## rhombohedral NiMgC2O6 in R-3
r²SCAN results
volume of the unit cell (hexagonal axes, Z = 3): 272.2 Å³
volume per atom: 9.074 Å³

## HfAg in P4/nmm
rev-vdW-DF2 results
volume of the unit cell: 76.72 Å³
number of atoms in the cell: 4

## MgTe in F-43m
r²SCAN results
volume of the conventional unit cell (Z = 4): 270.3 Å³
volume per atom: 33.79 Å³

## β-GeS2 in P21/c
HSE06+D3 results
cell volume: 1185 Å³
number of atoms in the cell: 48

## cubic Co21Mn2B6 in Fm-3m
MACE-MPA-0 (machine-learned potential) results
volume of the conventional unit cell (116 atoms): 1140 Å³
volume per atom: 9.826 Å³

## monoclinic BiLuYSbO8 in C2
HSE06 results
unit cell volume: 300.8 Å³
number of atoms in the cell: 24

## rhombohedral AlInZn3S6 in R3
PET-OMat-S (machine-learned potential) results
unit-cell volume (hexagonal axes): 731.0 Å³
number of formula units Z: 3

## tetragonal CuPuPO in P4/nmm
r²SCAN results
cell volume (Z = 2): 119.5 Å³

## NbSeTe in P-3m1
PBE+D3(BJ) results
unit cell volume (Z = 2): 139.5 Å³

## scheelite-type WEuO4
LDA results
unit cell volume (24 atoms): 312.5 Å³
volume per atom: 13.02 Å³

## monoclinic Nb3Ta7C5P6 in P2/m
r²SCAN results
cell volume V (42 atoms): 579.6 Å³
volume per atom: 13.80 Å³

## monoclinic Ni4Pt5 in C2/m
PET-OMat-S (machine-learned potential) results
conventional cell volume (18 atoms): 245.6 Å³

## orthorhombic SnZnN2 in Pmn21
LAK results
volume of the conventional unit cell: 112.8 Å³
number of atoms in the cell: 8

## monoclinic MgSbS2I in C2/m
vdW-DF results
volume of the unit cell (20 atoms): 558.0 Å³
volume per atom: 27.90 Å³

## tetragonal PbO in P4/nmm
r²SCAN results
cell volume (Z = 2): 84.80 Å³

## monoclinic V7O8 in Cm
r²SCAN+U results
volume of the conventional unit cell: 308.1 Å³
number of formula units Z: 2

## rhombohedral Ga4In3N4As3 in R3m
SevenNet-l3i5 (machine-learned potential) results
volume of the unit cell (hexagonal axes, Z = 3): 766.2 Å³

## orthorhombic NbAgSiS4 in Pnma
r²SCAN+rVV10 results
volume of the unit cell (Z = 4): 541.8 Å³

## monoclinic KAs2 in C2/m
PBEsol results
unit cell volume (Z = 4): 342.1 Å³
volume per atom: 28.51 Å³

## hexagonal Ge3C in P63mc
PBE results
conventional cell volume (Z = 2): 142.6 Å³
volume per atom: 17.83 Å³

## tetragonal SnHf3Si4O16 in P-4m2
r²SCAN results
volume of the conventional unit cell: 257.8 Å³
number of atoms in the cell: 24

## monoclinic TaTi3Hf2N6 in Cm
PBEsol results
volume of the unit cell: 246.1 Å³
number of atoms in the cell: 24

## orthorhombic Ag2SbGaSe4 in Ama2
PBEsol results
remark: doubtful: it relaxed to a cell whose proportions differ from the given one's by over 8%
unit-cell volume: 861.9 Å³
number of formula units Z: 4

## cubic VNb3C4 in Pm-3m
SevenNet-0 (machine-learned potential) results
cell volume V (Z = 1): 87.70 Å³
volume per atom: 10.96 Å³